r²SCAN predicts that Al9 Ba1 Sr2 (R$\bar{3}$m) has a product of resistivity and electron mean free path along the least favourable axis of 19.7 ×10⁻¹⁶ Ω m².
r²SCAN gives Ca1 Ga2 Zn1 (Cmcm) a product of resistivity and electron mean free path along the least favourable axis of 18.7 ×10⁻¹⁶ Ω m².